Computed values

1. La2ZrIr4Ge3 in P-4m2, tetragonal: r2SCAN mean Bader basin volume V_Bader of La 20.5 Å^3, mean Bader basin volume V_Bader of Zr 14.1 Å^3, mean Bader basin volume V_Bader of Ir 23.0 Å^3, mean Bader basin volume V_Bader of Ge 15.8 Å^3
2. tetragonal LaFeAsO: r2SCAN mean Bader basin volume V_Bader of La 19.6 Å^3, mean Bader basin volume V_Bader of Fe 13.5 Å^3, mean Bader basin volume V_Bader of As 26.8 Å^3, mean Bader basin volume V_Bader of O 13.3 Å^3
3. NaPb2ScCl8 in P2/m, monoclinic: r2SCAN+rVV10 mean Bader basin volume V_Bader of Na 9.6 Å^3, mean Bader basin volume V_Bader of Pb 24.1 Å^3, mean Bader basin volume V_Bader of Sc 9.7 Å^3, mean Bader basin volume V_Bader of Cl 33.1 Å^3
4. ZrCo3 in R-3m, rhombohedral: r2SCAN mean Bader basin volume V_Bader of Zr 13.7 Å^3, mean Bader basin volume V_Bader of Co 13.2 Å^3
5. Y6Zn2S in P21/c, monoclinic: r2SCAN mean Bader basin volume V_Bader of Y 23.3 Å^3, mean Bader basin volume V_Bader of Zn 38.2 Å^3, mean Bader basin volume V_Bader of S 26.7 Å^3
6. Ba2AgZn4Ge3 in P-4m2, tetragonal: r2SCAN mean Bader basin volume V_Bader of Ba 25.7 Å^3, mean Bader basin volume V_Bader of Ag 22.5 Å^3, mean Bader basin volume V_Bader of Zn 17.1 Å^3, mean Bader basin volume V_Bader of Ge 25.2 Å^3
7. La6NiAu2N in P21/c, monoclinic: r2SCAN mean Bader basin volume V_Bader of La 26.6 Å^3, mean Bader basin volume V_Bader of Ni 25.6 Å^3, mean Bader basin volume V_Bader of Au 37.6 Å^3, mean Bader basin volume V_Bader of N 15.8 Å^3
8. MgIn2VO6 in P1, triclinic: r2SCAN+U mean Bader basin volume V_Bader of Mg 4.7 Å^3, mean Bader basin volume V_Bader of In 11.9 Å^3, mean Bader basin volume V_Bader of V 7.0 Å^3, mean Bader basin volume V_Bader of O 12.8 Å^3
9. LuPtSn in P-62m, hexagonal: r2SCAN mean Bader basin volume V_Bader of Lu 14.6 Å^3, mean Bader basin volume V_Bader of Pt 26.3 Å^3, mean Bader basin volume V_Bader of Sn 21.5 Å^3
10. MgAgZn in Imma, orthorhombic: r2SCAN mean Bader basin volume V_Bader of Mg 7.2 Å^3, mean Bader basin volume V_Bader of Ag 25.7 Å^3, mean Bader basin volume V_Bader of Zn 19.2 Å^3
11. LaAu2ZnSi in I-4m2, tetragonal: r2SCAN mean Bader basin volume V_Bader of La 22.3 Å^3, mean Bader basin volume V_Bader of Au 24.9 Å^3, mean Bader basin volume V_Bader of Zn 13.8 Å^3, mean Bader basin volume V_Bader of Si 15.9 Å^3
12. Mg6NiO8 in Fm-3m: r2SCAN+U mean Bader basin volume V_Bader of Mg 4.5 Å^3, mean Bader basin volume V_Bader of Ni 6.6 Å^3, mean Bader basin volume V_Bader of O 13.9 Å^3
13. BiNbO4 in I41/a: r2SCAN mean Bader basin volume V_Bader of Bi 16.1 Å^3, mean Bader basin volume V_Bader of Nb 10.1 Å^3, mean Bader basin volume V_Bader of O 13.5 Å^3
14. CaSi in Pnma, orthorhombic: r2SCAN mean Bader basin volume V_Bader of Ca 15.1 Å^3, mean Bader basin volume V_Bader of Si 32.2 Å^3
15. BaZn2O3 in Immm, orthorhombic: r2SCAN mean Bader basin volume V_Bader of Ba 21.7 Å^3, mean Bader basin volume V_Bader of Zn 9.6 Å^3, mean Bader basin volume V_Bader of O 12.9 Å^3
16. Cs2ThBrCl5 in I4mm: r2SCAN+rVV10 mean Bader basin volume V_Bader of Cs 38.7 Å^3, mean Bader basin volume V_Bader of Th 19.8 Å^3, mean Bader basin volume V_Bader of Br 38.5 Å^3, mean Bader basin volume V_Bader of Cl 34.3 Å^3
17. PdInSn3 in C2/m, monoclinic: r2SCAN mean Bader basin volume V_Bader of Pd 20.9 Å^3, mean Bader basin volume V_Bader of In 23.3 Å^3, mean Bader basin volume V_Bader of Sn 26.3 Å^3
18. Pd7ZnBi2As2 in C2/m, monoclinic: r2SCAN mean Bader basin volume V_Bader of Pd 17.8 Å^3, mean Bader basin volume V_Bader of Zn 11.7 Å^3, mean Bader basin volume V_Bader of Bi 25.4 Å^3, mean Bader basin volume V_Bader of As 19.1 Å^3
19. Co4GeN in C2/c: r2SCAN mean Bader basin volume V_Bader of Co 10.5 Å^3, mean Bader basin volume V_Bader of Ge 13.6 Å^3, mean Bader basin volume V_Bader of N 7.7 Å^3
20. MgPd14Pt in P4/mmm, tetragonal: r2SCAN mean Bader basin volume V_Bader of Mg 5.3 Å^3, mean Bader basin volume V_Bader of Pd 15.6 Å^3, mean Bader basin volume V_Bader of Pt 16.9 Å^3
21. Zn9Mn3(PO4)8 in P-1: r2SCAN+U mean Bader basin volume V_Bader of Zn 10.4 Å^3, mean Bader basin volume V_Bader of Mn 10.3 Å^3, mean Bader basin volume V_Bader of P 2.8 Å^3, mean Bader basin volume V_Bader of O 15.4 Å^3
22. BaIr2Ge2 in P21/c, monoclinic: r2SCAN mean Bader basin volume V_Bader of Ba 26.2 Å^3, mean Bader basin volume V_Bader of Ir 24.2 Å^3, mean Bader basin volume V_Bader of Ge 17.6 Å^3
23. C2H8CdN4O8Re2S2 in P-1, triclinic: r2SCAN+rVV10 mean Bader basin volume V_Bader of Cd 15.7 Å^3, mean Bader basin volume V_Bader of Re 11.7 Å^3, mean Bader basin volume V_Bader of C 6.2 Å^3, mean Bader basin volume V_Bader of O 17.2 Å^3, mean Bader basin volume V_Bader of N 15.2 Å^3, mean Bader basin volume V_Bader of H 2.8 Å^3
24. YCrF5 in P21/c, monoclinic: r2SCAN+U mean Bader basin volume V_Bader of Y 12.6 Å^3, mean Bader basin volume V_Bader of Cr 13.1 Å^3, mean Bader basin volume V_Bader of F 17.5 Å^3